crystal & symmetry & functional & calculated band gap [eV] \\
\hline
NaRuO$_{3}$ (sodium ruthenium oxide) & Pn-3 & HSE & 1.9 \\
Sr$_{2}$SiN$_{2}$ & Cmce & HSE & 0.0 \\